Calculated properties

[DFT (r2SCAN)] hexagonal CSiTa₂ (P6₃/mmc, hexagonal): cell volume V (Z = 2) = 110.0 Å³
[MACE-MPA-0 (machine-learned potential)] TiN (P-62m): cell volume = 62.93 Å³, number of atoms in the cell = 6
[PET-OMAD-S (machine-learned potential)] monoclinic GeSiTa₂ (P2/m, monoclinic): cell volume = 63.82 Å³, number of atoms in the cell = 4
[r²SCAN+rVV10] trigonal Cl₆MgPb₂ (P3̄, trigonal): volume of the unit cell = 219.2 Å³, number of formula units Z = 1, volume per atom = 24.35 Å³
[DFT (r2SCAN)] costibite (CoSSb): volume of the unit cell = 102.1 Å³, number of atoms in the cell = 6
[DFT (PBEsol)] tetragonal Ag₂AuSc (P4mm, tetragonal): volume of the conventional unit cell (Z = 1) = 71.25 Å³, volume per atom = 17.81 Å³
[DFT (PBEsol)] ω-Ta (P6/mmm, hexagonal): unit cell volume = 53.95 Å³, number of atoms in the cell = 3
[r²SCAN+rVV10] Sr6AsP2 (Pnnm): unit-cell volume (Z = 2) = 710.3 Å³, volume per atom = 39.46 Å³
[hybrid DFT (HSE06)] tetragonal GeSb₄SnZn₂ (I4̄, tetragonal): unit cell volume = 482.2 Å³, number of formula units Z = 2
[DFT (PBEsol)] Sc5IrNi4 (P4/mmm): volume of the unit cell = 154.4 Å³, number of atoms in the cell = 10
[PET-OMat-S (machine-learned potential)] trigonal LaN₂Sc (P3m1, trigonal): unit cell volume = 178.8 Å³, number of formula units Z = 3
[SCAN] zinc-blende TiC (F-43m): unit cell volume = 105.2 Å³, number of atoms in the cell = 8
[DFT (r2SCAN)] trigonal BaIO₆Sc (P312, trigonal): unit cell volume (Z = 1) = 142.2 Å³, volume per atom = 15.80 Å³
[DFT (PBE)] hexagonal C₂PbTi₄Zn (P6̄m2, hexagonal): unit-cell volume = 118.6 Å³, number of formula units Z = 1, volume per atom = 14.82 Å³
[DFT (PBEsol)] cubic Mg₆O₈Ti (Fm3̄m, cubic): cell volume V (Z = 4) = 598.7 Å³, volume per atom = 9.979 Å³
[DFT (r2SCAN)] trigonal AsB₃P₂ (P3m1, trigonal): unit cell volume (Z = 2) = 148.0 Å³
[DFT (r2SCAN)] K3RbCl4F4 (Amm2): unit cell volume (24 atoms) = 543.2 Å³
[DFT (LDA)] LaYSc2O6 (Cm): volume of the conventional unit cell (Z = 2) = 253.8 Å³
[MACE-MPA-0 (machine-learned potential)] monoclinic Hf₂PtS₈Zr (C2/m, monoclinic): unit cell volume (Z = 2) = 540.5 Å³
[DFT (PBEsol)] rock salt BrRb: conventional cell volume (Z = 4) = 320.4 Å³
[PET-OMat-S (machine-learned potential)] orthorhombic O₂Sr (Pna2₁, orthorhombic): unit cell volume = 184.0 Å³, number of formula units Z = 4
[DFT (r2SCAN)] cubic Pd₃Zr (Pm3̄m, cubic): volume of the unit cell (Z = 1) = 63.92 Å³
[DFT (r2SCAN)] NaTlO2 (R-3m): cell volume (hexagonal axes) = 160.9 Å³, number of atoms in the cell = 12
[BLYP] fluorite-type O₂Si: conventional cell volume (12 atoms) = 98.80 Å³
[DFT (PBEsol)] Ba2BiNbO6 (C2/m): unit cell volume = 309.7 Å³, number of formula units Z = 2
[RPBE] Pb2CdTe3 (P-3m1): volume of the unit cell (Z = 1) = 207.9 Å³
[r²SCAN+rVV10] cubic Li₃Sb: unit cell volume (16 atoms) = 277.6 Å³, volume per atom = 17.35 Å³
[r²SCAN+U] orthorhombic CoCrMnO₄ (Imma, orthorhombic): unit cell volume (28 atoms) = 288.7 Å³
[SG4] RuPt5Al6 (C2/m): conventional cell volume (24 atoms) = 337.5 Å³
[DFT (PBE)] NiO (Cmc21): conventional cell volume = 87.25 Å³, number of atoms in the cell = 8
[MACE-MPA-0 (machine-learned potential)] triclinic BiLi₄S₈SbSc₂ (P1̄, triclinic): volume of the unit cell = 315.2 Å³, number of atoms in the cell = 16
[hybrid DFT (HSE06)] orthorhombic CaS₄Y₂ (Pnma, orthorhombic): volume of the unit cell (Z = 4) = 661.9 Å³